Computed values

ZnNiFeF6 in P4_2nm was studied in r2SCAN+U, where its 298 K rms displacement ⟨u_c²⟩^(1/2) of zinc atoms equals 0.077 Å, its root-mean-square displacement of zinc perpendicular to the c axis at 298 K equals 0.086 Å, its 298 K rms displacement ⟨u_c²⟩^(1/2) of nickel atoms equals 0.073 Å, its root-mean-square displacement of nickel perpendicular to the c axis at 298 K equals 0.079 Å, its 298 K rms displacement ⟨u_c²⟩^(1/2) of iron atoms equals 0.075 Å and its root-mean-square displacement of iron perpendicular to the c axis at 298 K equals 0.083 Å.
Within DFT (r2SCAN), magnesium selenite (MgSeO3) in Pnma is found to have a u_rms(Mg) along a at 298 K of 0.082 Å, an rms displacement of Mg along the b axis at 298 K of 0.079 Å, a 298 K rms displacement ⟨u_c²⟩^(1/2) of magnesium atoms of 0.081 Å, a u_rms(Se) along a at 298 K of 0.065 Å, an rms displacement of Se along the b axis at 298 K of 0.071 Å and a 298 K rms displacement ⟨u_c²⟩^(1/2) of selenium atoms of 0.063 Å.
Within DFT (r2SCAN), RbBS3 in P2_1/c is found to have a u_rms(Rb) along a at 298 K of 0.167 Å, an rms displacement of Rb along the b axis at 298 K of 0.169 Å, a 298 K rms displacement ⟨u_c²⟩^(1/2) of rubidium atoms of 0.201 Å, a u_rms(B) along a at 298 K of 0.130 Å, an rms displacement of B along the b axis at 298 K of 0.125 Å and a 298 K rms displacement ⟨u_c²⟩^(1/2) of boron atoms of 0.103 Å.
M-type terbium orthotantalate was studied in DFT (r2SCAN), where its u_rms(Tb) along a at 298 K equals 0.062 Å, its rms displacement of Tb along the b axis at 298 K equals 0.062 Å, its 298 K rms displacement ⟨u_c²⟩^(1/2) of terbium atoms equals 0.064 Å, its u_rms(Ta) along a at 298 K equals 0.057 Å, its rms displacement of Ta along the b axis at 298 K equals 0.062 Å and its 298 K rms displacement ⟨u_c²⟩^(1/2) of tantalum atoms equals 0.053 Å.
Within r2SCAN+U, Ba3Ti2MoO9 in C2/m is found to have a u_rms(Mo) along a at 298 K of 0.051 Å, an rms displacement of Mo along the b axis at 298 K of 0.053 Å, a 298 K rms displacement ⟨u_c²⟩^(1/2) of molybdenum atoms of 0.051 Å, a u_rms(O) along a at 298 K of 0.078 Å, an rms displacement of O along the b axis at 298 K of 0.077 Å and a 298 K rms displacement ⟨u_c²⟩^(1/2) of oxygen atoms of 0.077 Å.
YOS in Cmce was studied in DFT (r2SCAN), where its u_rms(S) along a at 298 K equals 0.090 Å, its rms displacement of S along the b axis at 298 K equals 0.095 Å and its 298 K rms displacement ⟨u_c²⟩^(1/2) of sulfur atoms equals 0.095 Å.
Y3ScO6 in Cmc2_1 was studied in DFT (r2SCAN), where its u_rms(O) along a at 298 K equals 0.086 Å, its rms displacement of O along the b axis at 298 K equals 0.079 Å and its 298 K rms displacement ⟨u_c²⟩^(1/2) of oxygen atoms equals 0.076 Å.
Within r2SCAN+rVV10, MgHg2CdS4 in I-42m is found to have a 298 K rms displacement ⟨u_c²⟩^(1/2) of magnesium atoms of 0.126 Å, a root-mean-square displacement of magnesium perpendicular to the c axis at 298 K of 0.127 Å, a 298 K rms displacement ⟨u_c²⟩^(1/2) of mercury atoms of 0.184 Å, a root-mean-square displacement of mercury perpendicular to the c axis at 298 K of 0.174 Å, a 298 K rms displacement ⟨u_c²⟩^(1/2) of cadmium atoms of 0.142 Å and a root-mean-square displacement of cadmium perpendicular to the c axis at 298 K of 0.143 Å.
ZnP2N4 in R-3 was studied in DFT (r2SCAN), where its 298 K rms displacement ⟨u_c²⟩^(1/2) of zinc atoms equals 0.061 Å, its root-mean-square displacement of zinc perpendicular to the c axis at 298 K equals 0.069 Å, its 298 K rms displacement ⟨u_c²⟩^(1/2) of phosphorus atoms equals 0.048 Å, its root-mean-square displacement of phosphorus perpendicular to the c axis at 298 K equals 0.051 Å, its 298 K rms displacement ⟨u_c²⟩^(1/2) of nitrogen atoms equals 0.061 Å and its root-mean-square displacement of nitrogen perpendicular to the c axis at 298 K equals 0.068 Å.
Within DFT (r2SCAN), Ga2TaSbO8 in Cmmm is found to have a u_rms(Ga) along a at 298 K of 0.062 Å, an rms displacement of Ga along the b axis at 298 K of 0.069 Å, a 298 K rms displacement ⟨u_c²⟩^(1/2) of gallium atoms of 0.055 Å, a u_rms(Ta) along a at 298 K of 0.051 Å, an rms displacement of Ta along the b axis at 298 K of 0.089 Å and a 298 K rms displacement ⟨u_c²⟩^(1/2) of tantalum atoms of 0.050 Å.
BaSrRhO3 in C2/m was studied in DFT (r2SCAN), where its u_rms(Rh) along a at 298 K equals 0.065 Å, its rms displacement of Rh along the b axis at 298 K equals 0.059 Å, its 298 K rms displacement ⟨u_c²⟩^(1/2) of rhodium atoms equals 0.074 Å, its u_rms(O) along a at 298 K equals 0.083 Å, its rms displacement of O along the b axis at 298 K equals 0.081 Å and its 298 K rms displacement ⟨u_c²⟩^(1/2) of oxygen atoms equals 0.104 Å.
KLaSi(CN2)4 in P21212 was studied in DFT (r2SCAN), where its u_rms(N) along a at 298 K equals 0.157 Å, its rms displacement of N along the b axis at 298 K equals 0.122 Å and its 298 K rms displacement ⟨u_c²⟩^(1/2) of nitrogen atoms equals 0.133 Å.
monazite-type lanthanum orthoarsenate in P2_1/c was studied in DFT (r2SCAN), where its u_rms(La) along a at 298 K equals 0.078 Å, its rms displacement of La along the b axis at 298 K equals 0.072 Å, its 298 K rms displacement ⟨u_c²⟩^(1/2) of lanthanum atoms equals 0.074 Å, its u_rms(As) along a at 298 K equals 0.066 Å, its rms displacement of As along the b axis at 298 K equals 0.070 Å and its 298 K rms displacement ⟨u_c²⟩^(1/2) of arsenic atoms equals 0.070 Å.
Ba8V7O22 in C2/m was studied in r2SCAN+U, where its u_rms(Ba) along a at 298 K equals 0.094 Å, its rms displacement of Ba along the b axis at 298 K equals 0.101 Å, its 298 K rms displacement ⟨u_c²⟩^(1/2) of barium atoms equals 0.083 Å, its u_rms(V) along a at 298 K equals 0.072 Å, its rms displacement of V along the b axis at 298 K equals 0.073 Å and its 298 K rms displacement ⟨u_c²⟩^(1/2) of vanadium atoms equals 0.069 Å.
AgZnFeF6 in P-31c was studied in r2SCAN+U, where its 298 K rms displacement ⟨u_c²⟩^(1/2) of silver atoms equals 0.118 Å, its root-mean-square displacement of silver perpendicular to the c axis at 298 K equals 0.136 Å, its 298 K rms displacement ⟨u_c²⟩^(1/2) of zinc atoms equals 0.150 Å, its root-mean-square displacement of zinc perpendicular to the c axis at 298 K equals 0.105 Å, its 298 K rms displacement ⟨u_c²⟩^(1/2) of iron atoms equals 0.134 Å and its root-mean-square displacement of iron perpendicular to the c axis at 298 K equals 0.101 Å.
Mg3BiSb in P2_1/m was studied in r2SCAN+rVV10, where its u_rms(Mg) along a at 298 K equals 0.147 Å, its rms displacement of Mg along the b axis at 298 K equals 0.132 Å, its 298 K rms displacement ⟨u_c²⟩^(1/2) of magnesium atoms equals 0.131 Å, its u_rms(Bi) along a at 298 K equals 0.131 Å, its rms displacement of Bi along the b axis at 298 K equals 0.153 Å and its 298 K rms displacement ⟨u_c²⟩^(1/2) of bismuth atoms equals 0.119 Å.